Simulation summary

CdAsP in #24 / r²SCAN with HSE06 band edges / p type limit above valence band 0.00 eV / n type limit below conduction band -0.36 eV
Li4P2S6 in #164 / r²SCAN with HSE06 band edges / p type limit above valence band -0.05 eV / n type limit below conduction band 1.40 eV